Simulation summary

Compound & Method & Valence offset (film less substrate) [eV] & Conduction offset (film less substrate) [eV] \\
\hline
Ag$_{5}$SbS$_{4}$ (010) [Cmc2$_{1}$]/BaTiO$_{3}$ (210) [P4mm] heterostructure & r2SCAN+rVV10 with HSE06 band edges & 1.95 & 0.145 \\